DFT results

r2SCAN+rVV10 gives BaCrC (space group P4/nmm) a states at the Fermi level of 0.44 per eV per atom.
HSE06 predicts that interstitial carbon (C_i) in a-InGaZnO4 (mean over sites) (remark: this method missed its lab check; a learned potential made the glass; only 3 of 6 sites gave a value) has a vertical level above valence band (charge -2 to -1) of 2.09 eV and a vertical level below conduction band (charge -2 to -1) of 0.61 eV.
r2SCAN gives a (10-10)-oriented hexagonal Ir2Mg surface (space group P6_3/mmc) (outermost layer Mg2Ir, subsurface 2 Ir) a tensile surface stress averaged over directions of 1.7 N/m.
r2SCAN+U+rVV10 shifted to the HSE06 gap gives trigonal Cr3SeI6Br (space group P3m1) a refractive index at long wavelengths of 2.64, an electronic permittivity of 6.98, a refractive index at 589 nm of 3.44, a birefringence at long wavelengths of 0.147, a birefringence at 589 nm of 0.077 and an onset of direct absorption at 1 per μm of 1.72 eV.
r2SCAN predicts that MoB4 (space group R-3m) (spin-orbit: if heavy) has a logarithmic mean energy of the phonons that couple in r2SCAN, with any correction for spin-orbit coupling of 39.8 meV and a product of λ and the phonons' mean square energy in r2SCAN, with any correction for spin-orbit coupling of 929 meV².
r2SCAN+rVV10 gives a two-dimensional structure of triclinic NiCO5 (space group P1) (1 layer) (remark: doubtful: the run may have ended in a false, metastable or unconverged electronic or spin state) an energy of formation of -0.82 eV/atom.
r2SCAN+SOC predicts that tetragonal Pb4YSr (space group I-4m2) has a density of states within about 0.2 eV of the Fermi level of 0.529 states/eV per atom.
r2SCAN+U gives SrMo2O2(P2O7)2 (space group P21/c) (at 600 K) a median free path (heat carriers) of 4.9 nm, a median speed (heat carriers) of 2.7 km/s and a median lifetime (heat carriers) of 1.8 ps.
r2SCAN gives monoclinic Bi5Ba5O13 (space group C2) an electron density of states mass of 1.2 m_e, an effective density of conduction states at 300 K of 3.3e+19 per cm³, a distance to the next conduction band of 0.21 eV, a hole mass of 0.54 m_e, a hole density of states mass of 0.57 m_e and an effective density of valence states at 300 K of 1.1e+19 per cm³.
HSE06 gives Li2MnCl4 (space group I-4) (spins parallel) a largest spin moment on one atom of 4.511 μB.
HSE06 predicts that monoclinic ErHoK2Te4 (space group P2/m) (remark: 4f levels left out) has a theoretical least direct gap of 1.93 eV, a theoretical band gap with spin-orbit coupling of 1.62 eV and a theoretical least direct gap with spin-orbit coupling of 1.62 eV.
r2SCAN+rVV10 predicts that orthorhombic GaCuTeSe (space group I2_12_12_1) (at 300 K) has a cubic forces at classical thermal displacements percent of harmonic of 21, a four phonon percent of heat carrying phonons scattering of 14 and a tunnelling percent of conductivity of 1.
HSE12s gives Heusler AlPt2Sc a volume of 16.0 Å³/atom.
HSE06 on a learned potential's paths gives Ag migration by the vacancy mechanism in 2H-AgCoO2 (space group P63/mmc) (charge: 1, path: the easiest) a migration barrier of 0.64 eV.
r2SCAN gives tetragonal TcAcPO (space group P4/nmm) a plasma frequency of 3.46 eV, a rms Fermi velocity of 4.20 ×10⁵ m/s, a resistivity times mean free path of 17.9 ×10⁻¹⁶ Ω m², a lowest plasma frequency of 0.40 eV, a highest plasma frequency of 4.23 eV and a resistivity times mean free path along best axis of 12.0 ×10⁻¹⁶ Ω m².
r2SCAN gives KAgCO3 (space group Ibca) (at 300 K) a cubic forces at classical thermal displacements percent of harmonic of 14.
r2SCAN+U predicts that a (100)-oriented monoclinic Ti2In3FeO10 surface (space group P2_1) (outermost layer O, subsurface O and 2 O, from the bulk band edges) has a surface ionization energy of 6.66 eV.
r2SCAN+U gives tetragonal CoTlLi2O4 (space group I-42m) a hole mass (in the ab plane) of 2.4 m_e and a hole mass (along c) of 8.3 m_e.
r2SCAN+U gives tetragonal MoTaMgO6 (space group P4_2nm) a gap slope with pressure of -4.2 meV/GPa, a theoretical gap slope with log volume of 0.83 eV, a theoretical least direct gap slope with log volume of 0.75 eV, a log moment slope with log volume of 0.40 and a hydrostatic bulk modulus of 196 GPa.
r2SCAN+U predicts that monoclinic Fe5NiO8 (space group C2/m) has a mean electron mass of 2.50 m_e.
r2SCAN gives CdGaTaO5 (space group C2/c) a volume of 12.6 Å³/atom.
PET-OMat-S (machine-learned potential) gives In2GaAlTe4 (space group I-42m) a volume of 31.6 Å³/atom.
r2SCAN gives Ca2ZnSi3 (space group Fmmm) a unscreened plasma energy of free electrons of 3.64 eV, a least unscreened plasma energy over polarisations of 2.36 eV, a lowest plasmon of 14.19 eV, a sunlight absorbed by an opaque piece of 56 %, a daylight through a 10 nm film of 49 % and a width of hyperbolic range of 0.00 eV.
HSE06 gives triclinic MnBi2F12 (space group P1) a sizes of the largest moments within atomic spheres (Mn) of 2.47 μB.